formula & symmetry & system & method & result \\
\hline
U2ZrS5 & Pnma & absolute temperature 300 K & DFT-r2SCAN & lattice thermal conductivity within one 100 nm grain (a) 1.1 W/(m K); lattice thermal conductivity within one 100 nm grain (b) 2.1 W/(m K); lattice thermal conductivity within one 100 nm grain (c) 1.4 W/(m K) \\
CsYMo2O8 & P2/c & (10-1)-oriented surface, terminated by a half layer of O over O & DFT-r2SCAN & outer atoms move out from slab middle (O) 0.27 Å \\